Calculated properties

## YRh2PtB (No. 123)
PBEsol results
conventional cell volume: 73.21 Å³
number of formula units Z: 1
volume per atom: 14.64 Å³

## NbMo4Cr (No. 123)
PBEsol results
unit cell volume: 90.06 Å³
number of formula units Z: 1

## ZrCoGa5 (No. 123)
PBEsol results
unit cell volume (7 atoms): 110.3 Å³

## MgCuAgGeO4 (I-4)
LDA results
unit-cell volume: 195.6 Å³
number of atoms in the cell: 16

## ScSO (No. 8)
r2SCAN results
unit cell volume: 185.8 Å³
number of formula units Z: 4

## FrRuCl2F4 (No. 2)
MS-PBEl results
remark: not the ground state
cell volume (Z = 1): 212.6 Å³
volume per atom: 26.58 Å³

## TaNb3C4 (No. 221)
PBEsol results
unit cell volume: 88.19 Å³
number of formula units Z: 1
volume per atom: 11.02 Å³

## CaLa2ZrSe6 (No. 12)
r2SCAN results
cell volume V: 1064 Å³
number of atoms in the cell: 40

## Fr2NaCuF6 (No. 225)
r2SCAN results
unit-cell volume (40 atoms): 684.4 Å³
volume per atom: 17.11 Å³

## In3Te2Se (No. 139)
r²SCAN+rVV10 results
unit cell volume: 337.2 Å³
number of atoms in the cell: 12

## In2AlP2Sb (P3m1)
PET-OMat-S (machine-learned potential) results
cell volume V (6 atoms): 164.0 Å³

## CaHfPt (No. 129)
r²SCAN+rVV10 results
unit cell volume (Z = 2): 148.9 Å³

## AlNi (No. 166)
SevenNet-0 (machine-learned potential) results
unit-cell volume (hexagonal axes, Z = 3): 72.12 Å³

## tetragonal KN3 (I4/mcm)
LDA results
volume of the unit cell: 234.5 Å³
number of atoms in the cell: 16

## Sc2TeSe (No. 160)
r2SCAN results
unit cell volume (hexagonal axes): 272.0 Å³
number of formula units Z: 3

## γ′-GaSe (R-3m)
HSE06 results
cell volume (hexagonal axes): 334.9 Å³
number of formula units Z: 6